Calculated properties

[LDA] titanium monoboride (#63): volume of the unit cell = 81.28 Å³, number of atoms in the cell = 8, volume per atom = 10.16 Å³
[PET-OMAD-S (machine-learned potential)] MgZnO2 (#160): volume of the unit cell (hexagonal axes) = 142.5 Å³, number of atoms in the cell = 12, volume per atom = 11.87 Å³
[r²SCAN] HfAuB (#63): volume of the unit cell = 168.2 Å³, number of formula units Z = 4, volume per atom = 14.02 Å³
[LDA] HfSeTe (P63mc): unit-cell volume = 155.3 Å³, number of atoms in the cell = 6
[HSE06] Sc2RuPd (#123): unit-cell volume (4 atoms) = 67.99 Å³
[SevenNet-l3i5 (machine-learned potential)] CaAuBi (#186): unit-cell volume = 162.8 Å³, number of formula units Z = 2, volume per atom = 27.13 Å³
[PBEsol] Ge2ZnS2Te (#156): unit cell volume = 127.2 Å³, number of formula units Z = 1
[MACE-MPA-0 (machine-learned potential)] Ca2TiGeO6 (#87): conventional cell volume = 222.2 Å³, number of formula units Z = 2
[SevenNet-l3i5 (machine-learned potential)] YRhPO (#129): conventional cell volume = 131.4 Å³, number of formula units Z = 2
[r²SCAN+rVV10] BaCuGa (P-1): unit cell volume = 175.7 Å³, number of formula units Z = 2
[HSE06] MnGaGe (#129): cell volume = 104.1 Å³, number of formula units Z = 2
[HSE06] Be2PN3 (Cmc21): cell volume = 185.5 Å³, number of formula units Z = 4